Simulation summary

When triclinic AlCu (#2) is calculated with GGA-PBE, the unit cell volume is 142.0 Å³, the number of atoms in the cell is 10 and the volume per atom is 14.20 Å³.
We ran r²SCAN on monoclinic Cu2GeO4 (#12) and found that its unit cell volume is 149.0 Å³ and its number of formula units Z is 2.
We ran r²SCAN on monoclinic Cd7Al3 (#12) and found that its unit cell volume (20 atoms) is 409.6 Å³.
When tetragonal ZrVO4 (#115) is calculated with vdW-DF-cx, the unit cell volume is 61.24 Å³ and the number of formula units Z is 1.